Simulation summary

BeP2 in C2/c by AMSET without the carriers' screening of phonons (r²SCAN's bands fitted to HSE06's, with spin-orbit coupling) -> Seebeck coefficient with 10¹⁹ holes per cm³ at 900 K by AMSET 482 μV/K, rate at which polar phonons scatter holes in the pure crystal at 900 K 8.9 per ps
Ag$_{2}$CdGeS$_{4}$ in I-42m, temperature: 900, bands: hse06, carriers: holes, doping: 19 by AMSET without the carriers' screening of phonons (r²SCAN's bands fitted to HSE06's, with spin-orbit coupling) -> Seebeck coefficient with 10¹⁹ holes per cm³ at 900 K by AMSET 561 μV/K, peak power factor with holes at 900 K by AMSET 11.4 μW/(cm K²), peak power factor with holes at 900 K by AMSET along the best axis 12.9 μW/(cm K²), ratio of the best axis's peak power factor with holes at 900 K by AMSET to the worst axis's at that doping 1.5, peak figure of merit with holes at 900 K for an assumed lattice 0.71